Calculated properties

[DFT (PBEsol)] hexagonal niobium iron carbide Nb2FeC (space group P6_3/mmc, #194): cell volume V = 104.1 Å³, number of formula units Z = 2, volume per atom = 13.01 Å³
[hybrid DFT (HSE06)] monoclinic Zr2FePtSbAs (space group Cc, #9): volume of the unit cell (24 atoms) = 450.9 Å³
[DFT (r2SCAN)] orthorhombic YbSb2S4 (space group Pnma, #62): volume of the unit cell (Z = 4) = 678.2 Å³, volume per atom = 24.22 Å³
[DFT (PBEsol)] monoclinic CoPd5Pb2Bi2Se4 (space group C2, #5): cell volume V (Z = 2) = 586.0 Å³
[PET-OMat-S (machine-learned potential)] orthorhombic NiCu2 intermetallic (space group Immm, #71): volume of the unit cell = 68.22 Å³, number of formula units Z = 2
[DFT (PBEsol)] monoclinic Ga6NP3As2 (space group Pm, #6): volume of the conventional unit cell (Z = 1) = 231.1 Å³
[DFT (PBEsol)] orthorhombic Cu6BiSbSe8 (space group Amm2, #38): unit-cell volume = 725.1 Å³, number of atoms in the cell = 32
[DFT (PBEsol)] tetragonal zirconium nitride fluoride (ZrNF) (space group P4/nmm, #129): conventional cell volume (Z = 2) = 71.20 Å³